DFT results

Within SevenNet-0+D3(BJ) (machine-learned potential), La2YTaO7 (Cmmm) is found to have a unit cell volume of 323.8 Å³ and a number of formula units Z of 2.